Simulation summary

Calculations on the potassium manganese chloride K$_2$Mn$_3$Cl$_8$ (C2/m) (calculated at 300 K) with r²SCAN+U+rVV10 yield a wavenumber below which vibrational modes carry 50% of the heat current of 33 1/cm and a wavenumber below which vibrational modes carry 90% of the heat current of 95 1/cm. With r²SCAN+rVV10, we obtain for NiNb$_2$Se$_2$S$_4$ (C2/m) (calculated at 600 K) a wavenumber below which vibrational modes carry 50% of the heat current of 55 1/cm and a wavenumber below which vibrational modes carry 90% of the heat current of 163 1/cm. With r²SCAN, we obtain for the bismuth gold oxide BiAu$_3$O$_6$ (C2/m) (calculated at 600 K) a wavenumber below which vibrational modes carry 50% of the heat current of 51 1/cm and a wavenumber below which vibrational modes carry 90% of the heat current of 292 1/cm. With r²SCAN, we obtain for the neodymium thulium sulfide NdTm$_3$S$_6$ (P2$_1$/m) (calculated at 600 K) a wavenumber below which vibrational modes carry 50% of the heat current of 44 1/cm and a wavenumber below which vibrational modes carry 90% of the heat current of 103 1/cm. Calculations on the copper nickel iridium oxide CuNi$_2$IrO$_6$ (R3) (calculated at 600 K) with r²SCAN+U yield a wavenumber below which vibrational modes carry 50% of the heat current of 72 1/cm and a wavenumber below which vibrational modes carry 90% of the heat current of 152 1/cm. With r²SCAN, we obtain for Ga$_2$MgSiAs$_4$ (I-42m) (calculated at 300 K) a wavenumber below which vibrational modes carry 50% of the heat current of 48 1/cm and a wavenumber below which vibrational modes carry 90% of the heat current of 108 1/cm. Calculations on Ba3MgSb2O9 (P63/mmc) (at 600 K) with r²SCAN yield a wavenumber below which vibrational modes carry 50% of the heat current of 62 1/cm and a wavenumber below which vibrational modes carry 90% of the heat current of 285 1/cm. Calculations on niobium pentoxide (Nb$_2$O$_5$) (P2$_1$/m) (calculated at 600 K) with r²SCAN+rVV10 yield a wavenumber below which vibrational modes carry 50% of the heat current of 79 1/cm and a wavenumber below which vibrational modes carry 90% of the heat current of 558 1/cm. With r²SCAN, we obtain for Sr6GaN5 (P63/mcm) (at 300 K) a wavenumber below which vibrational modes carry 50% of the heat current of 46 1/cm and a wavenumber below which vibrational modes carry 90% of the heat current of 133 1/cm. With r²SCAN+rVV10, we obtain for InTeBr (P2$_1$/c) (calculated at 300 K) a wavenumber below which vibrational modes carry 50% of the heat current of 22 1/cm and a wavenumber below which vibrational modes carry 90% of the heat current of 62 1/cm. Calculations on the barium chromium tantalum oxide Ba$_2$CrTaO$_6$ (P6$_3$/mmc) (calculated at 300 K) with r²SCAN+U yield a wavenumber below which vibrational modes carry 50% of the heat current of 63 1/cm and a wavenumber below which vibrational modes carry 90% of the heat current of 238 1/cm. With r²SCAN+U, we obtain for CaNi$_2$O$_5$ (Pmmn) (calculated at 300 K) a wavenumber below which vibrational modes carry 50% of the heat current of 75 1/cm and a wavenumber below which vibrational modes carry 90% of the heat current of 202 1/cm.